Simulation summary

With DFT (PBE), we obtain for the lanthanum magnesium phosphide LaMg₂P₂ (space group P-3m1) a cell volume V of 112.0 Å³ and a number of atoms in the cell of 5.

Calculations on Cd₃₀S₁₆Se₁₆Sn (space group Cm) with r2SCAN+rVV10 yield a cell volume V (126 atoms) of 3359 Å³ and a volume per atom of 26.66 Å³.